First-principles data

Within r2SCAN, SrPd6In6 (Immm) is found to have a 4d-projected electron count per Pd site in the occupied bands of 9.3, a band center ε_4d − E_F of occupied Pd states of -3.06 eV, a 5s-projected electron count per In site in the occupied bands of 1.2, a band center ε_5s − E_F of occupied In states of -5.57 eV, a 5p-projected electron count per In site in the occupied bands of 2.0 and a band center ε_5p − E_F of occupied In states of -3.19 eV. Within r2SCAN + spin-orbit coupling, CsCl-type CsAu (Pm-3m) is found to have an intrinsic conductivity normalised by the relaxation time τ at 900 K of 0.0016 ×10¹⁸ per Ω m s. SrReH9 (P63/mmc) was studied in r2SCAN, where its Pugh ratio (K/G) equals 1.88, its longitudinal acoustic velocity equals 3.77 km s⁻¹, its transverse sound velocity equals 2.10 km s⁻¹, its mean acoustic wave velocity equals 2.34 km s⁻¹, its characteristic Debye temperature Θ equals 334 K and its minimum lattice contribution to the thermal conductivity equals 1.0 W m⁻¹ K⁻¹. Within r2SCAN, Hf2TiP2 (P4/mbm) is found to have a nearest-neighbour bond length d(Hf–P) of 2.59 Å and a nearest-neighbour bond length d(Ti–P) of 2.59 Å. InGa3S4 (R3m) (P = 8 GPa) was studied in HSE06+D3(BJ), where its computed lowest direct bandgap equals 2.553 eV. YPt (Pm-3m) was studied in MS-B86bl, where its mean atomic volume equals 21.1 Å³/atom. GaCr2Te4 (Fd-3m) was studied in r2SCAN+rVV10, where its Ga 4s projected DOS at the Fermi level (states/eV per Ga atom) equals 0.11, its Ga 4p projected DOS at the Fermi level (states/eV per Ga atom) equals 0.16, its Cr 3d projected DOS at the Fermi level (states/eV per Cr atom) equals 0.45, its Te 5s projected DOS at the Fermi level (states/eV per Te atom) equals 0.032 and its Te 5p projected DOS at the Fermi level (states/eV per Te atom) equals 0.16. Within DD-RSH-CAM, La replacing Ba (La_Ba) in norsethite BaMg(CO3)2 (R-3c) is found to have a (0/+1) level relative to the valence band maximum of 6.85 eV, a (0/+1) level's depth below the conduction band minimum of 2.21 eV, a (-1/0) level relative to the valence band maximum of 6.94 eV, a (-1/0) level's depth below the conduction band minimum of 2.13 eV, a (-2/-1) level relative to the valence band maximum of 7.66 eV and a (-2/-1) level's depth below the conduction band minimum of 1.41 eV. C17H16N4 (Pc) was studied in HSE06, where its computed energy band gap equals 1.80 eV. AgSn4 (Ccce) was studied in vdW-DF, where its enthalpy of formation equals 0.11 eV atom⁻¹. ceria (CeO2) (Fm-3m) (ε_biax = -1.5% in the (110) plane) was studied in r2SCAN, where its lowest zone-centre optic mode frequency (negative when imaginary) equals 271.6 cm-1, its direction-averaged optical dielectric constant equals 6.873 and its direction-averaged n(0) equals 2.622. In experiments on unstrained CeO2 (fluorite, Fm-3m), the electronic permittivity is 5.31 and the refractive index is 2.2 (infrared). Within r2SCAN, PtZnGe (F-43m) is found to have a B_0 of 133 GPa. Within r2SCAN+rVV10, CsTl2HgCl5 (I4/mcm) is found to have a nearest-neighbour bond length d(Hg–Cl) of 2.50 Å, a nearest-neighbour bond length d(Tl–Cl) of 3.08 Å and a nearest-neighbour bond length d(Cs–Cl) of 3.54 Å. Within optPBE-vdW, GaAl2BP4 (P3m1) (ε_biax = +1.5% in the (0001) plane) is found to have a mean atomic volume of 19.2 Å³/atom. Within GFN1-xTB (tight binding), GeSi5 (I-4m2) (under uniaxial strain of -3% in the [110] direction) is found to have a computed energy band gap of 0.20 eV. Within r2SCAN + spin-orbit coupling, BI3 (P63/m) is found to have a spin-orbit-induced spin splitting in the valence band of 0.00 meV, a coefficient α of the SOC-induced valence-band spin splitting of 0.00 eV Å, a spin splitting of the conduction band of 0.00 meV and a spin-splitting coefficient α_CB of 0.00 eV Å. Co8Ga (I4/mmm) was studied in PBEsol, where its enthalpy of formation equals -0.05 eV atom⁻¹. Within r2SCAN, Sr2PdIrO6 (C2/m) is found to have a square root of the per-axis mean-square displacement (MSD) of Sr at 0 K of 0.041 Å, a square root of the per-axis mean-square displacement (MSD) of Pd at 0 K of 0.033 Å, a square root of the per-axis mean-square displacement (MSD) of Ir at 0 K of 0.027 Å and a square root of the per-axis mean-square displacement (MSD) of O at 0 K of 0.058 Å. a-Hf0.62Mg0.17Zr0.15Si0.06O1.54N0.19 was studied in r2SCAN+rVV10 (remark: a learned potential made the glass), where its average Z*(Hf) equals 4.86 e, its average Z*(Mg) equals 2.17 e, its average Z*(N) equals -2.93 e, its average Z*(O) equals -2.44 e, its average Z*(Si) equals 3.49 e and its average Z*(Zr) equals 4.89 e. Within HSE06, SrCrIrO6 (P312) is found to have a computed energy band gap of 1.71 eV. KPtF6 (R-3) was studied in r2SCAN, where its R(450 nm) equals 10 %, its R(550 nm) equals 15 %, its R(633 nm) equals 12 % and its R(650 nm) equals 11 %. TiVB2 (Amm2) was studied in r2SCAN, where its imaginary dielectric function ε_2 (interband only) at 3 eV equals 18 and its imaginary dielectric function ε_2 (interband only) at 5 eV equals 12. TaVIr2O8 (Immm) (ε_biax = -1% in the (001) plane) was studied in AM05, where its net magnetization equals 0.07 Bohr magnetons per atom. Within r2SCAN with HSE06 band edges, the S vacancy (V_S) in CuAuIn2S4 (Fmm2) (8c site (0, 0.25, 0.1), most favorable growth conditions for this defect) (remark: further charges may be stable) is found to have a formation energy E_f of the defect with charge +2 for a Fermi level at the top of the valence band of 0.41 eV, a formation energy E_f of the defect with charge 0 for a Fermi level at the top of the valence band of 1.71 eV, a formation energy E_f of the defect with charge -1 for a Fermi level at the top of the valence band of 3.48 eV and a formation energy E_f of the defect with charge -2 for a Fermi level at the top of the valence band of 5.32 eV. Ga4P3As (P-43m) (lattice fixed to that of Ga4P3Sb) was studied in r2SCAN+SOC, where its computed energy band gap equals 1.35 eV. Experiment gives GaP0.75As0.25 (alloy, F-43m) a band gap of 2.12 eV (300 K, indirect, single-crystal epitaxial film, optical measurement). La2MgAu4Si3 (P-4m2) was studied in HSE06, where its computed energy band gap equals 0.00 eV. Sr2Pb2YCu3O8 (Pmna) was studied in r2SCAN shifted to the HSE06 gap, where its n_a(589 nm) equals 2.69, its refractive index for 589 nm light polarised parallel to the b-axis equals 2.43 and its refractive index for 589 nm light polarised parallel to the c-axis equals 2.68. LaY2Ru2 (P4/mbm) was studied in r2SCAN, where its volume-normalized absorption cross section of a small nanosphere in water (400–700 nm) equals 12 μm²/μm³ and its volume-normalized absorption cross section of a small nanosphere in water (700–1350 nm) equals 3.6 μm²/μm³. Within r2SCAN, Sc6GeS4 (Cmcm) is found to have an imaginary dielectric function ε_2 (interband only) at 0.5 eV of 78, an imaginary dielectric function ε_2 (interband only) at 0.75 eV of 38, an imaginary dielectric function ε_2 (interband only) at 1 eV of 30, an imaginary dielectric function ε_2 (interband only) at 1.25 eV of 23, an imaginary dielectric function ε_2 (interband only) at 1.5 eV of 17 and an imaginary dielectric function ε_2 (interband only) at 2 eV of 7.4. C10H9O3N2Cl·H2O (P1) was studied in r2SCAN+rVV10, where its 2p-projected electron count per N site in the occupied bands equals 3.4, its centroid of the occupied N 2p PDOS (E_VBM = 0) equals -5.02 eV, its 3p-projected electron count per Cl site in the occupied bands equals 5.0 and its centroid of the occupied Cl 3p PDOS (E_VBM = 0) equals -2.68 eV. K2PbTi2O6 (I4/mmm) was studied in DD-r2SCANH with spin-orbit coupling, where its computed energy band gap equals 3.77 eV. Ba2FeScO6 (Fm-3m) (at a temperature of 300 K) was studied in r2SCAN+U, where its median mean free path of heat-carrying phonons equals 59 nm, its median phonon group velocity (heat-carrying modes) equals 3.4 km s⁻¹ and its thermal-conductivity-weighted median phonon lifetime equals 14 ps.